Within r²SCAN+rVV10, MgHg₃Te₄ (space group No. 215) is found to have a unit cell volume of 275.1 Å³ and a number of formula units Z of 1.

Within PBEsol, Ta₆WMo (space group No. 65) is found to have a unit cell volume of 272.2 Å³, a number of formula units Z of 2 and a volume per atom of 17.01 Å³.

Within r²SCAN+rVV10, C₁₃H₆CrO₅ (space group No. 2) is found to have a unit cell volume of 534.5 Å³ and a number of formula units Z of 2.

Within HSE06, WRe₄Al (space group No. 216) is found to have a unit cell volume of 374.4 Å³ and a number of atoms in the cell of 24.

Within PET-OMat-S (machine-learned potential), BaZnCu₂P₂ (space group No. 164) is found to have a unit cell volume of 109.9 Å³ and a number of formula units Z of 1.

Within r²SCAN+rVV10+SOC, Na2PbSnCl6 (space group R3) is found to have a unit cell volume (hexagonal axes) of 830.5 Å³, a number of atoms in the cell of 30 and a volume per atom of 27.68 Å³.

Within r²SCAN, TiRh₂Be (space group No. 225) is found to have a unit cell volume of 203.4 Å³ and a number of formula units Z of 4.

ordered GaSe₀.₅S₀.₅ (space group No. 31) was studied in PET-OMat-S (machine-learned potential), where its unit cell volume equals 202.8 Å³ and its number of atoms in the cell equals 8.

Au₉Zn₄ (space group No. 87) was studied in r²SCAN, where its unit cell volume equals 427.2 Å³ and its number of formula units Z equals 2.

Within HSE06, Fe6AlGe (space group P4/mmm) (remark: doubtful: it relaxed to a cell whose proportions differ from the given one's by over 8%) is found to have a unit cell volume (8 atoms) of 103.8 Å³ and a volume per atom of 12.97 Å³.

Ni2Ga2Si (space group P-3m1) was studied in r²SCAN, where its unit cell volume equals 65.05 Å³ and its number of formula units Z equals 1.

Mg₃Zn₂CdS₃Se₃ (space group No. 8) was studied in PBEsol, where its unit cell volume (Z = 2) equals 561.2 Å³.

Within r²SCAN, YAgTe₂ (space group No. 113) is found to have a unit cell volume (8 atoms) of 239.4 Å³.

Within PBE, HgZn₂STe₂ (space group No. 156) is found to have a unit cell volume (6 atoms) of 171.4 Å³.

Within MACE-MPA-0 (machine-learned potential), V₃Mo₂Rh (space group No. 123) is found to have a unit cell volume of 86.38 Å³ and a number of atoms in the cell of 6.

Within GFN1-xTB (tight binding), Ag₂BrCl (space group No. 115) is found to have a unit cell volume of 118.6 Å³ and a number of formula units Z of 1.

Within r²SCAN, ZrAl₂Si (space group No. 139) is found to have a unit cell volume (8 atoms) of 133.3 Å³.

Within PBEsol, Zn₈SeTe₇ (space group No. 42) is found to have a unit cell volume of 1738 Å³ and a number of formula units Z of 4.

Ca₃Ag₂Ge (space group No. 123) was studied in PBEsol, where its unit cell volume equals 141.7 Å³ and its number of atoms in the cell equals 6.

Pt₂Zn (space group No. 227) was studied in r²SCAN, where its unit cell volume (24 atoms) equals 401.1 Å³.

TiNb4S4 (space group P-1) was studied in r²SCAN, where its unit cell volume equals 308.5 Å³ and its number of formula units Z equals 2.

perovskite neodymium gallium oxide was studied in LAK, where its unit cell volume (Z = 4) equals 238.4 Å³ and its volume per atom equals 11.92 Å³.

CuMn₄PaS₈ (space group No. 160) was studied in r²SCAN, where its unit cell volume (hexagonal axes) equals 835.4 Å³, its number of atoms in the cell equals 42 and its volume per atom equals 19.89 Å³.

Within r²SCAN+rVV10, BaZnSn₂S₆ (space group No. 1) is found to have a unit cell volume of 251.2 Å³ and a number of atoms in the cell of 10.